Calculated properties

LaInOSe2 (Aem2) was studied in DFT (r2SCAN), where its unit cell volume (20 atoms) equals 463.7 Å³ and its volume per atom equals 23.18 Å³.

Within MACE-MPA-0 (machine-learned potential), Fe$_{3}$InSn$_{2}$ (P6/mmm) (remark: not the ground state) is found to have a unit cell volume of 108.5 Å³, a number of atoms in the cell of 6 and a volume per atom of 18.09 Å³.

BaRu$_{2}$AsP (I4mm) was studied in DFT-PBEsol, where its unit cell volume equals 199.5 Å³ and its number of atoms in the cell equals 10.

SrAl2C2 (P-3m1) was studied in DFT-PBEsol, where its unit cell volume (5 atoms) equals 69.61 Å³.

Ta$_{8}$V (I4/mmm) was studied in DFT (r2SCAN), where its unit cell volume equals 317.3 Å³ and its number of atoms in the cell equals 18.

Within rev-vdW-DF2, LiO$_{2}$F (P4$_{2}$/ncm) (remark: doubtful) is found to have a unit cell volume (Z = 4) of 214.0 Å³.

Within r²SCAN+rVV10, Y$_{6}$CoBr$_{10}$ (P$\bar{1}$) is found to have a unit cell volume of 512.5 Å³ and a number of atoms in the cell of 17.

Within r²SCAN+D3(BJ), V$_{4}$Se$_{4}$BrCl$_{3}$ (Cm) is found to have a unit cell volume of 525.0 Å³ and a number of formula units Z of 2.